DFT results

Formula & Space group & Theory & Result \\
\hline
magnesium zinc telluride MgZn3Te4 & No. 215 & r²SCAN+rVV10 & unit cell volume 235.4 Å³; number of formula units Z 1 \\
intermetallic Ag6Au2In & No. 71 & HSE & unit cell volume 324.8 Å³; number of atoms in the cell 18 \\
niobium selenide Nb3Se2 & No. 139 & vdW-DF3-opt2 & unit cell volume 193.5 Å³; number of formula units Z 2; volume per atom 19.35 Å³ \\
Ag2AsBaP & No. 107 & SevenNet-0 (machine-learned potential) & unit cell volume 229.2 Å³; number of formula units Z 2 \\
SrMnNiGe2 & C2 & PET-OMat-S (machine-learned potential) & unit cell volume (Z = 6) 558.6 Å³ \\
Se & P3121 & PBE+D3(BJ) & unit cell volume (3 atoms) 73.46 Å³ \\
Ge3O8Si & No. 14 & r²SCANh & unit cell volume 211.4 Å³; number of formula units Z 2; volume per atom 8.810 Å³ \\
intermetallic TiAg3 & No. 139 & r²SCAN & unit cell volume 136.3 Å³; number of formula units Z 2 \\